Calculated properties

1. Co3Pt intermetallic (space group #166): DFT-r2SCAN volume of the unit cell (hexagonal axes) 432.4 Å³, number of formula units Z 9
2. Y4Co3Ga intermetallic (space group #25): DFT-r2SCAN unit cell volume (8 atoms) 173.1 Å³